Calculated properties

Formula	Space group	Theory	Result
Sc₄AsSe₂	No. 63	r²SCAN	ε′(633 nm) 0.41; imaginary part of the dielectric function at 633 nm 11
SnCoF₄	No. 33	r²SCAN+U+rVV10	volume per atom 13.3 Å³/atom
IrSnRhO₆	No. 102	r²SCAN	Pugh's ratio B/G 2.43; speed of sound (longitudinal) 6.69 km s⁻¹; transverse elastic wave velocity vt 3.45 km s⁻¹; average elastic wave velocity vm 3.86 km s⁻¹; ΘD 515 K; minimum lattice thermal conductivity κ_min 1.5 W/m·K
Bi₅SrO₉	No. 1	r²SCAN+rVV10	net magnetic moment μ 0.00 μ_B/atom
YbCaC₂Br	No. 2	r²SCAN	small-sphere absorption in water over the 400–700 nm range 19 μm²/μm³; small-sphere absorption in water over the 700–1350 nm range 17 μm²/μm³
CuPd₃Sb	No. 11	r²SCAN	DOS at the Fermi level 0.28 per eV per atom
CuAuSe3S	P21/m	r²SCAN shifted to the HSE06 gap	calculated excess of the optical onset over the energy gap 0.68 eV; threshold energy for direct absorption of 10 per micrometer 1.63 eV; α_dir(589 nm) 52 per μm; ideal solar conversion efficiency of a 0.5 micron thick PV cell without phonon-assisted absorption 10.5 %
C₁₂H₁₅NO₅	No. 4	r²SCAN+rVV10	bulk elastic modulus 15 GPa